{"formula": "cesium lead fluoride", "sg": "R3c", "xc": "r²SCAN+rVV10", "crystal density [g/cc]": 6.15, "energy relative to the most stable decomposition products [meV per atom]": 8, "cohesive energy [eV atom⁻¹]": 4.05, "lab value": "CsPbF3 (Pm-3m): density = 6 g/cm³"}
{"formula": "CaNb2N2", "sg": "P-3m1", "xc": "r²SCAN", "crystal density [g/cc]": 6.13, "cohesive energy [eV atom⁻¹]": 5.92, "N(E_F) [per eV per atom]": 0.609}